{"formula": "PtS2", "sg": "Fd-3m", "xc": "DFT (r2SCAN)", "SOC-corrected cohesive energy [eV/atom]": 4.12, "observed": "PtS2 (P-3m1): cohesive energy 4.25 eV per atom (heats of formation)"}
{"formula": "Rb₂PtC₂O₆", "sg": "C2/m, no. 12", "xc": "DFT (r2SCAN)", "SOC-corrected cohesive energy [eV/atom]": 5.04}
{"formula": "WO₂F₂", "sg": "Cc, no. 9", "xc": "r2SCAN+rVV10", "SOC-corrected cohesive energy [eV/atom]": 5.73}
{"formula": "double perovskite IrCuLa₂O₆", "sg": "P-1, no. 2", "xc": "DFT (r2SCAN)", "SOC-corrected cohesive energy [eV/atom]": 5.81}
{"formula": "KPt3AlO8", "sg": "Cm", "xc": "DFT (r2SCAN)", "SOC-corrected cohesive energy [eV/atom]": 4.63}